According to HSE06, cadmium gallate (Pnma) has a magnetic moment per formula unit of 0.00 μB.
According to HSE03, Cs2VF4 (I4/mmm) (remark: not the ground state) has a magnetic moment per formula unit of 3.00 μB.
At the r²SCAN level, Sc3Cr2Si3 (Cmcm) shows a magnetic moment per formula unit of 0.00 μB.
According to r2SCAN+rVV10, Ra3MnS5 (P63/m) has a magnetic moment per formula unit of 0.00 μB.
According to r²SCAN, BiAsO3 (P21/m) has a magnetic moment per formula unit of 0.00 μB.
At the rMGGAC level, Fe2CrCSn (P4/mmm) (remark: doubtful; another spin order may be lower) shows a magnetic moment per formula unit of 2.57 μB.
At the optB86b-vdW level, Sr3Ir (Pnma) shows a magnetic moment per formula unit of 0.00 μB.
At the rVV10 level, CePt (Cmcm) shows a magnetic moment per formula unit of 0.7 μB.